Simulation summary

* La3N2 (space group P-3m1), (10-13) facet: r²SCAN+rVV10 work function 2.5 eV
* CuBe (space group P2_13), (210) facet: DFT-r2SCAN work function 5.0 eV
* Ta3B2 (space group P4/mbm), (100) facet: DFT-r2SCAN work function 4.2 eV
* Sc2GeP (space group Cmcm), (111) surface: DFT-r2SCAN work function 4.0 eV
* Ta6Co16Si7 (space group Fm-3m), (110) facet, terminated by Ta2Co8Si3 over 2 Co: DFT-r2SCAN work function 4.6 eV
* MoSi2-type Ti2Pd, (001) facet, terminated by Pd over Ti: DFT-r2SCAN work function 4.5 eV
* Fe6Al2C (space group Fm-3m), (111) surface: DFT-PBEsol work function 5.0 eV
* ThGeSe (space group I4/mmm), (103) facet, terminated by Se over Th: DFT-r2SCAN work function 3.8 eV
* MnCo5Ga4 (space group P4/mmm), (110) facet: DFT-r2SCAN work function 4.8 eV
* La2Cu2GeSi (space group P-6m2), (0001) facet, terminated by La over CuSi: DFT-r2SCAN work function 3.2 eV
* Sr2YbReO6 (space group Fm-3m), (111) surface, ending in Yb over SrO3: DFT-r2SCAN work function 2.4 eV
* G-phase Ti6Co16Si7, (111) facet, terminated by Co over 3 Si, Co, 3 Co, 3 Ti, 3 Co and CoSi4: DFT-r2SCAN work function 4.2 eV
* ScTaB4 (space group P6/mmm), (11-24) facet: DFT-r2SCAN work function 3.9 eV
* YAu3 (space group I4/mmm), (112) facet: DFT-r2SCAN work function 4.1 eV
* YbRu2Si2, (100) film, about 8 Å thick: DFT (LDA) work function 4.6 eV
* RhAl8 (space group I4/mmm), (100) facet, 16.8 Å thick film: DFT-PBEsol work function 4.0 eV
* V2WB6 (space group P6/mmm), (10-10) facet, 4.5 Å thick film: DFT-r2SCAN work function 5.5 eV
* Ca2Pd2Zn (space group Immm), (011) facet: DFT-r2SCAN work function 3.0 eV
* SrMg4Au (space group Pmma), (101) facet, terminated by half a layer of Mg over Sr: DFT-r2SCAN work function 3.0 eV
* In2Se (space group P-3m1), (0001) facet: r²SCAN+rVV10 work function 3.8 eV
* Y2Mg17 (space group R-3m), (01-12) facet, terminated by half a layer of Mg over 3 Mg and 3 Mg: DFT-r2SCAN work function 3.6 eV
* Zr4NiP (space group P4/mcc), (100) facet, terminated by half a layer of P over Zr: DFT-r2SCAN work function 3.9 eV
* Ni2Pd5 (space group I4/mmm), (101) surface, ending in Pd over Ni: DFT-r2SCAN work function 4.7 eV
* PrPdGa (space group Pnma), (010) facet, 4.5 Å thick film: DFT-PBEsol work function 3.3 eV